Ir3Ag2Cu2 in I4mm / SevenNet-l3i5 (machine-learned potential) / G_Hill 60.25 GPa / Hill-averaged Young's modulus 162.2 GPa / elastic tensor component C11 331.4 GPa / elastic tensor component C12 97.03 GPa / elastic tensor component C13 137.4 GPa / elastic tensor component C33 203.1 GPa
MgTiIrGa in F-43m / PET-OMAD-S (machine-learned potential) / G_Hill 44.59 GPa / Hill-averaged Young's modulus 121.7 GPa / elastic tensor component C11 167.6 GPa / elastic tensor component C12 141.7 GPa / elastic tensor component C44 95.23 GPa / Poisson's ratio (Voigt–Reuss–Hill average) 0.365
NbTa2Ge2Si4 in C222 / MACE-MPA-0 (machine-learned potential) / G_Hill 136.8 GPa / Hill-averaged Young's modulus 339.8 GPa / Poisson's ratio (Voigt–Reuss–Hill average) 0.242 / longitudinal wave speed c_L in a polycrystal 6.781 km s⁻¹ / isotropic aggregate V_S 3.956 km s⁻¹ / Debye temperature from elastic constants 529.2 K
Sr2SnO4 in Fddd / rigid-ion Morse (force field) / G_Hill 13.81 GPa / Hill-averaged Young's modulus 38.27 GPa / Poisson's ratio (Voigt–Reuss–Hill average) 0.385 / longitudinal wave speed c_L in a polycrystal 4.000 km s⁻¹ / isotropic aggregate V_S 1.728 km s⁻¹ / Debye temperature from elastic constants 220.3 K
SrSn2SbAs in C2/m / PET-OMAD-S (machine-learned potential) / G_Hill 27.71 GPa / Hill-averaged Young's modulus 67.34 GPa / highest Gamma-point phonon wavenumber of the calculated cell 168.1 cm^-1 / energy of mixing ΔE_mix (reference states: SrSn2Sb2 and SrSn2As2, both in space group R-3m) 14.68 meV atom⁻¹ / Poisson's ratio (Voigt–Reuss–Hill average) 0.215 / longitudinal wave speed c_L in a polycrystal 3.596 km s⁻¹
CuAlSe2 in P42/m / PBEsol / G_Hill 6.32 GPa / Hill-averaged Young's modulus 16.44 GPa / elastic tensor component C11 19.87 GPa / elastic tensor component C12 12.01 GPa / elastic tensor component C13 3.50 GPa
BaMgC2O6 in R-3 / PBEsol / G_Hill 31.52 GPa / Hill-averaged Young's modulus 82.83 GPa / elastic tensor component C11 186.2 GPa / elastic tensor component C12 66.75 GPa / elastic tensor component C13 45.86 GPa
Al4NP3 in Amm2 / PBEsol / G_Hill 49.98 GPa / Hill-averaged Young's modulus 128.1 GPa / Poisson's ratio (Voigt–Reuss–Hill average) 0.281 / Vickers hardness predicted by an empirical model 7.547 GPa / longitudinal wave speed c_L in a polycrystal 8.027 km s⁻¹ / isotropic aggregate V_S 4.427 km s⁻¹
Sc4GaGeC2 in P-6m2 / MACE-MPA-0 (machine-learned potential) / G_Hill 58.73 GPa / Hill-averaged Young's modulus 143.0 GPa / elastic tensor component C11 164.1 GPa / elastic tensor component C12 58.92 GPa / elastic tensor component C13 36.59 GPa / elastic tensor component C33 168.3 GPa
GaAl4As5 in Cm / PET-MAD-S 1.6 (machine-learned potential) / G_Hill 39.84 GPa / Hill-averaged Young's modulus 99.80 GPa / Poisson's ratio (Voigt–Reuss–Hill average) 0.253 / Vickers hardness predicted by an empirical model 6.015 GPa / longitudinal wave speed c_L in a polycrystal 5.483 km s⁻¹ / isotropic aggregate V_S 3.154 km s⁻¹
Ba2BiSbO2Te3 in Cm / MACE-MPA-0 (machine-learned potential) / G_Hill 18.29 GPa / Hill-averaged Young's modulus 45.53 GPa / highest Gamma-point phonon wavenumber of the calculated cell 560.3 cm^-1 / energy of mixing ΔE_mix (reference states: Ba2Bi2O2Te3 and Ba2Sb2O2Te3, both in space group C2/m) -1.964 meV atom⁻¹ / Poisson's ratio (Voigt–Reuss–Hill average) 0.245 / longitudinal wave speed c_L in a polycrystal 2.980 km s⁻¹
Mg2ZrO4 in C2/m / SevenNet-0 (machine-learned potential) / G_Hill 52.92 GPa / Hill-averaged Young's modulus 139.1 GPa / Poisson's ratio (Voigt–Reuss–Hill average) 0.315 / longitudinal wave speed c_L in a polycrystal 7.360 km s⁻¹ / isotropic aggregate V_S 3.827 km s⁻¹ / Debye temperature from elastic constants 537.0 K